Crystal & Symmetry & Method & Result \\
\hline
Sr2MnIrO6 & I4/m & r²SCAN+U & ρλ product along the least favorable axis 146 ×10⁻¹⁶ Ω m² \\
Al5 Pt1 V6 & Immm & r2SCAN & ρλ product along the least favorable axis 40.1 ×10⁻¹⁶ Ω m² \\
Fe1 Pd1 Pt1 Rh1 & I-4m2 & r2SCAN & ρλ product along the least favorable axis 13.5 ×10⁻¹⁶ Ω m²; charge-current spin polarization P_j 34 % \\
Au3 Ge1 Pd4 & I4/mmm & r2SCAN & ρλ product along the least favorable axis 12.8 ×10⁻¹⁶ Ω m² \\
Pd1 Zn3 Zr12 & P4/mmm & r2SCAN & ρλ product along the least favorable axis 26.2 ×10⁻¹⁶ Ω m² \\
Fe4 Ir7 Ni1 & P-3m1 & r2SCAN & ρλ product along the least favorable axis 28.5 ×10⁻¹⁶ Ω m²; charge-current spin polarization P_j 5 % \\
CaNi2Ir3 & P6/mmm & r2SCAN & ρλ product along the least favorable axis 11.1 ×10⁻¹⁶ Ω m² \\
Mg2 Pd3 Ti1 & P4/mmm & r2SCAN & ρλ product along the least favorable axis 10.7 ×10⁻¹⁶ Ω m² \\
Al5 Ba3 In1 Sr2 & P-6m2 & r2SCAN & ρλ product along the least favorable axis 49.6 ×10⁻¹⁶ Ω m²; charge-current spin polarization P_j 8 % \\
Cu1 Ni2 Pt5 Y2 & P4/mbm & r2SCAN & ρλ product along the least favorable axis 22.8 ×10⁻¹⁶ Ω m²; charge-current spin polarization P_j -5 % \\
Ag1 Y2 & P4/mmm & r2SCAN & ρλ product along the least favorable axis 95.1 ×10⁻¹⁶ Ω m² \\
FeNi6Rh2 & C2/m & r2SCAN & ρλ product along the least favorable axis 10.3 ×10⁻¹⁶ Ω m²; charge-current spin polarization P_j 52 % \\
Pd2Zn3 & R-3m & r2SCAN & ρλ product along the least favorable axis 21.5 ×10⁻¹⁶ Ω m² \\
Au3 Bi1 Pd4 & I4/mmm & r2SCAN & ρλ product along the least favorable axis 18.1 ×10⁻¹⁶ Ω m² \\
Ac3 I2 O10 & I4/mmm & r2SCAN & ρλ product along the least favorable axis 251 ×10⁻¹⁶ Ω m²; charge-current spin polarization P_j -25 % \\
TiTaNb2Mo & P21/m & r2SCAN & ρλ product along the least favorable axis 11.1 ×10⁻¹⁶ Ω m² \\